Computed values

With r2SCAN+rVV10, we obtain for trigonal Hf2SnV2S10 (P-3m1, #164) (remark: another spin order may be lower) a net moment per formula unit of 2.06 μB. With r²SCAN, we obtain for RuAg4 (R-3m) (remark: another spin order may be lower) a total magnetization per formula unit of 1.38 Bohr magnetons. With r²SCAN, we obtain for beta-Nb2N (P-31m, #162) a total magnetic moment of 0.00 μB per formula unit. Calculations on Y2Os3Si5 (Pnnm) with r²SCAN yield a net moment per formula unit of 0.00 μB. Calculations on triclinic Gd2YAl3WO12 (P1, #1) with r2SCAN+U (remark: the magnetic order is undecided) yield a net magnetic moment of 14.00 μB/formula unit. Calculations on cubic Co3Si (Pm-3m, #221) with GGA-PBEsol yield a net moment per formula unit of 1.14 μB. With r²SCAN, we obtain for orthorhombic Rb2AgTaS4 (Fddd, #70) a net moment of 0.00 μB/formula unit. Calculations on orthorhombic Na3NbO4 (Pmn2_1, #31) with r²SCAN yield a magnetic moment of 0.00 μB per formula unit. With r²SCAN, we obtain for Ba2GaSe3 (Cmce) a net magnetic moment of 0.00 μB/formula unit. Calculations on Mn2PtGa (P4/mmm) with r²SCAN yield a net moment per formula unit of 0.00 μB. Calculations on β-NbPd3 (Pmmn, #59) with r²SCAN yield a total magnetization per formula unit of 0.00 Bohr magnetons. With r2SCAN+rVV10, we obtain for rhombohedral Tl2Hf(BO3)2 (R-3m, #166) a magnetic moment of 0.00 μB/formula unit.